crystal	space group	functional	remark	result
Ca2CoPt3	R-3m, #166	hybrid DFT (HSE06)	not the ground state	volume of the conventional unit cell (hexagonal axes) 329.7 Å³; number of atoms in the cell 18
Sc2GaAlO6	R3, #146	DFT (LDA)	-	volume of the conventional unit cell (hexagonal axes) 301.9 Å³; number of formula units Z 3
SrMgPO4F	C2/c, #15	DFT (PBEsol)	-	volume of the conventional unit cell (32 atoms) 389.3 Å³
CuAu-type ZrHg	-	DFT (PBEsol)	-	volume of the conventional unit cell (Z = 1) 40.94 Å³
C3H8AgN5S3	C2/c	r²SCAN+rVV10	-	volume of the conventional unit cell (160 atoms) 1885 Å³
Na2U2VS6	C2/m, #12	DFT (r2SCAN)	-	volume of the conventional unit cell 519.2 Å³; number of formula units Z 2; volume per atom 23.60 Å³
Sm2O2Te	I4/mmm, #139	DFT (r2SCAN)	-	volume of the conventional unit cell (10 atoms) 205.0 Å³; volume per atom 20.50 Å³
RuAlCl6	R-3m, #166	r²SCAN+rVV10	not the ground state	volume of the conventional unit cell (hexagonal axes) 724.1 Å³; number of atoms in the cell 24; volume per atom 30.17 Å³